DFT results

| Crystal | Symmetry | Theory | Remark | r²SCAN barrier height ΔE‡ for dissociating adsorbed N2 [eV] | r2SCAN activation energy for N2 dissociation from the gas phase [eV] | Final-state energy for N2 dissociation onto adjacent sites (r2SCAN) [eV] | Transition-state energy E_TS for dissociative adsorption of N2 (r²SCAN) [eV] |
|---|---|---|---|---|---|---|---|
| cubic Fe5Co3(110) slab | Im-3m | r²SCAN | on the Fe3Co side of (110), next to Co and Fe | 1.67 | 1.01 | 0.18 | 1.006 |